Calculated properties

Crystal, Symmetry, System, Theory, Result, measured
Au2HfIn, P4/mmm, -, r2SCAN, L* (CIELAB colour) 79; a* 2; CIELAB b* 3; colour coordinate C* (CIELAB) 4, -
MgIn2O4, Imma, hole transport, HSE06 + spin-orbit coupling, peak relaxation-time-normalized power factor at room temperature 30 ×10¹⁰ W/(m K² s); peak relaxation-time-normalized power factor at 600 K 45 ×10¹⁰ W/(m K² s); peak relaxation-time-normalized power factor at 900 K 49 ×10¹⁰ W/(m K² s), -
C2/m Al2O3(100) on F-43m InSb(100), -, -, r2SCAN+rVV10 with HSE06 band edges, VBM of Al2O3 relative to InSb -4.32 eV, -
Co3PdAl4, P4/mmm, -, r2SCAN, L* (CIELAB colour) 72; a* 0.00; CIELAB b* 8; colour coordinate C* (CIELAB) 8, -
ScCo3Ru3P4, P-6m2, -, r2SCAN, mean Bader basin volume V_Bader of Sc 10.2 Å^3; mean Bader basin volume V_Bader of Co 10.6 Å^3; mean Bader basin volume V_Bader of Ru 13.8 Å^3; mean Bader basin volume V_Bader of P 13.6 Å^3, -
C13H10N4S, C2/c, -, r2SCAN+rVV10, hole effective mass along the c axis 2.5 m0, -
BaNb2O6, C2/m, -0.8% uniaxial strain along [001], PBEsol, lowest zone-center optical phonon frequency (negative if imaginary) 82.82 1/cm, -
CaRuSn, P4/nmm, -, r2SCAN, spectral reflectance R(λ) at 450 nm 45 %; spectral reflectance R(λ) at 550 nm 39 %; spectral reflectance R(λ) at 633 nm 48 %; spectral reflectance R(λ) at 650 nm 49 %, -
LiCa2HgF8, P-1, -, r2SCAN, magnitude of ms(Hg) with SOC 0.32 μB; net spin moment with SOC 0.97 μB per formula unit, -
Cu3Mn(SeO3)4, P-1, -, r2SCAN+U, ΔEf -1.00 eV per atom, -
MoB, I41/amd, "neutral Mo vacancy, Mo-rich", r2SCAN, E_f (unrelaxed) 2.64 eV; total moment difference (final − initial) 0.0 μB, -
CrB-type WB, -, -, PBEsol + spin-orbit coupling, room-temperature resistivity 14.0 uOhm cm, "resistivity 25 μΩ cm (β, orthorhombic Bf CrB-type)"